Calculations on C10H10Cl4N2Pt (C2/m) with r2SCAN+rVV10+SOC yield a volume of the unit cell (Z = 2) of 612.6 Å³.
Calculations on Ge4SeS3 (Pm) with rVV10 yield a volume of the unit cell of 183.2 Å³ and a number of formula units Z of 1.
Calculations on the Pd-Pt compound Pd3Pt4 (Immm) with r²SCAN yield a volume of the unit cell (14 atoms) of 212.0 Å³.
Calculations on aluminum nitride (Fm-3m) with optPBE-vdW yield a volume of the unit cell (8 atoms) of 67.61 Å³.
Calculations on Pt2ScTe4I (P3m1) with r2SCAN+rVV10 yield a volume of the unit cell of 226.3 Å³ and a number of atoms in the cell of 8.
With SevenNet-0 (machine-learned potential), we obtain for the La-Hg-Al compound LaHgAl3 (I4mm) a volume of the unit cell (Z = 2) of 221.5 Å³.
With GFN1-xTB (tight binding), we obtain for Al5B2P7 (Imm2) a volume of the unit cell of 520.4 Å³ and a number of atoms in the cell of 28.
Calculations on the Co-Ag-Cu compound Co2Ag2Cu (I4mm) with r²SCAN (remark: doubtful: it relaxed to a cell whose proportions differ from the given one's by over 8%) yield a volume of the unit cell of 137.1 Å³ and a number of formula units Z of 2.
Calculations on Dy4O4(BO3)Cl (P21/c) with r²SCAN yield a volume of the unit cell of 725.4 Å³ and a number of formula units Z of 4.
With r2SCAN+U+rVV10, we obtain for Cs2RbCu2Br6 (P-1) a volume of the unit cell of 395.9 Å³, a number of atoms in the cell of 11 and a volume per atom of 35.99 Å³.
With PET-OMat-S (machine-learned potential), we obtain for BiCuO4 (Cmmm) a volume of the unit cell of 147.7 Å³ and a number of formula units Z of 2.
With MACE-MPA-0 (machine-learned potential), we obtain for ZnAlAsSe (R3m) a volume of the unit cell (hexagonal axes, Z = 3) of 282.0 Å³.
With PBE, we obtain for In6P5As (R3) a volume of the unit cell (hexagonal axes) of 969.7 Å³ and a number of formula units Z of 3.
Calculations on the Y-Hg compound YHg3 (P63/mmc) with PBE yield a volume of the unit cell (Z = 2) of 192.4 Å³ and a volume per atom of 24.05 Å³.
With MACE-MPA-0 (machine-learned potential), we obtain for InAlPBi (P3m1) a volume of the unit cell of 113.3 Å³ and a number of atoms in the cell of 4.
Calculations on bismuthinite (bismuth sulfide) with r²SCAN yield a volume of the unit cell of 521.2 Å³, a number of atoms in the cell of 20 and a volume per atom of 26.06 Å³.
Calculations on Li2InAlSeS3 (P1) with PBEsol yield a volume of the unit cell of 173.9 Å³, a number of atoms in the cell of 8 and a volume per atom of 21.73 Å³.
With r²SCAN, we obtain for Pb2SeTe (R-3m) a volume of the unit cell (hexagonal axes) of 385.0 Å³, a number of atoms in the cell of 12 and a volume per atom of 32.08 Å³.
With r2SCAN+D3(BJ), we obtain for gamma-indium monoselenide (R3m) a volume of the unit cell (hexagonal axes) of 354.8 Å³ and a number of atoms in the cell of 12.
Calculations on barium molybdenum selenide (BaMoSe3) (Pm-3m) with HSE12 yield a volume of the unit cell of 125.1 Å³ and a number of formula units Z of 1.
Calculations on YRu2AsP (Fmm2) with MACE-MPA-0 (machine-learned potential) yield a volume of the unit cell of 337.2 Å³ and a number of atoms in the cell of 20.
Calculations on lithium cobalt phosphide (LiCo6P4) (P-6m2) with PBEsol yield a volume of the unit cell of 119.0 Å³ and a number of formula units Z of 1.
With AM05, we obtain for the Rh-Cd-Sn compound Rh2CdSn (Fm-3m) a volume of the unit cell of 255.7 Å³ and a number of atoms in the cell of 16.
Calculations on NbMnIrAl (F-43m) with PBEsol yield a volume of the unit cell of 222.1 Å³, a number of formula units Z of 4 and a volume per atom of 13.88 Å³.